* wurtzite CoO [P6₃mc]: r²SCAN+U net spin moment 0.00 Bohr magnetons per atom
* La₂FeGa₁₀ [I4/mmm]: r2SCAN meta-GGA net spin moment 0.00 Bohr magnetons per atom
* Bi₂Cd₃OF₁₀ [Pm]: r²SCAN+rVV10 net spin moment 0.00 Bohr magnetons per atom
* half-Heusler MgNiSb [F-43m]: r²SCAN+rVV10 net spin moment 0.00 Bohr magnetons per atom
* Ag₃V₂O₈ [P-1]: r²SCAN+U net spin moment 0.00 Bohr magnetons per atom
* La₃CuSiSe₇ [P6₃]: r²SCAN+rVV10 net spin moment 0.00 Bohr magnetons per atom
* CoAm₂(SO₄)₂(TeO₃)₂ [P-1]: r²SCAN+U net spin moment 0.43 Bohr magnetons per atom
* C₁₂H₈CuN₈NiO₄ [C2/c]: r²SCAN+rVV10 net spin moment 0.09 Bohr magnetons per atom
* LaZr₂Zn₉ [R-3m]: r2SCAN meta-GGA net spin moment 0.19 Bohr magnetons per atom
* Mn₄AlW₂SiO₁₂ [P-1]: r²SCAN+U net spin moment 0.00 Bohr magnetons per atom
* FeSi₂ [Fmmm]: PBEsol+SOC net spin moment 0.00 Bohr magnetons per atom
* Sr₄Sn₂RuO₁₀ [P2₁/c]: r2SCAN meta-GGA (remark: the magnetic order is undecided) net spin moment 0.12 Bohr magnetons per atom
* La2HfCo9 [R-3m]: r2SCAN meta-GGA net spin moment 0.96 Bohr magnetons per atom
* C₄H₂₀MnN₂O₁₀S₂ [P-1]: r²SCAN+U+rVV10 net spin moment 0.00 Bohr magnetons per atom
* Ni₂PdTe₄ [Fd-3m]: GGA-PBEsol net spin moment 0.00 Bohr magnetons per atom
* Co₃Pd₄Ni [Pmm2], -0.5% uniaxial strain along [010]: HSE06 hybrid DFT net spin moment 1.08 Bohr magnetons per atom
* CuAlTeS [Cc]: r²SCAN+rVV10 net spin moment 0.00 Bohr magnetons per atom
* Hf4FeIr3 [I4/mmm]: r2SCAN meta-GGA net spin moment 0.23 Bohr magnetons per atom
* Mn₄FeGe [Cm]: r2SCAN meta-GGA net spin moment 0.00 Bohr magnetons per atom
* PdNi₅ [C2/m], spins alternating (010) planes: GGA-PBEsol net spin moment 0.00 Bohr magnetons per atom
* ordered PtSe₀.₅S₀.₅ [P-4m2]: r2SCAN meta-GGA net spin moment 0.00 Bohr magnetons per atom
* YbRh₆As₄ [P-6m2]: r2SCAN meta-GGA net spin moment 0.01 Bohr magnetons per atom
* Ba₂NiTcO₆ [R-3m]: r²SCAN+U net spin moment 0.30 Bohr magnetons per atom
* YbFe₆Ge₆ [P6/mmm]: r2SCAN meta-GGA net spin moment 0.00 Bohr magnetons per atom
* WMoO6 [P3]: r²SCAN+U net spin moment 0.00 Bohr magnetons per atom
* Sc2GaN [P63/mmc]: GGA-PBEsol net spin moment 0.00 Bohr magnetons per atom
* Na₃Pd₅F₁₂ [C2/m]: r2SCAN meta-GGA net spin moment 0.15 Bohr magnetons per atom
* Ni₁₃Cu₃ [Amm2]: r2SCAN meta-GGA net spin moment 0.55 Bohr magnetons per atom
* Ca3MnTa3N8 [R-3m]: r2SCAN meta-GGA net spin moment 0.00 Bohr magnetons per atom
* GdRu2 [P63/mmc]: optB86b-vdW net spin moment 2.28 Bohr magnetons per atom; vs experiment: saturation moment per atom = 2.1 μB (MgZn2 type, 0 K)
* As₂Se₂S [C2/m]: r²SCAN+rVV10 net spin moment 0.00 Bohr magnetons per atom
* Sn₂V₂CGe₃ [Pmm2]: HSE06 hybrid DFT (remark: doubtful: the cell isn't fully relaxed) net spin moment 0.45 Bohr magnetons per atom